First-principles data

formula	symmetry	case	theory	remark	result
NbI5	P-1	-	r2SCAN shifted to the HSE06 gap + SOC	-	n∞ 3.08; high-frequency dielectric constant 9.49; index of refraction at 589 nm 2.66; long-wavelength birefringence 0.433; optical birefringence at 589 nm 0.572; photon energy at which the direct absorption coefficient reaches 1 μm⁻¹ 1.14 eV
tetragonal CaMg2Cu4 (100) surface	I4/mmm	film 13.1 angstroms in thickness	r2SCAN	-	D(E) averaged from about 0.2 eV below to about 0.2 eV above EF 0.409 states/eV per atom
orthorhombic BaCu2Ga2Al	Cmcm	-	r2SCAN	metallic, and in good metals electrons carry most of the heat	Pugh's ratio B/G 1.51; vl 4.76 km s⁻¹; transverse elastic wave velocity vt 2.82 km s⁻¹; average sound speed v_avg 3.12 km s⁻¹; characteristic Debye temperature Θ 350 K; minimal lattice thermal conductivity (k_min) 0.82 W/m-K
cubic K2TiRuF6	Fm-3m	-	r2SCAN	doubtful	mass density 3.601 g cm⁻³; average nearest-neighbour interatomic distance 2.207 Å; cell length a 8.569 Å; mean bond length between the F site and its 2 nearest neighbours 2.142 Å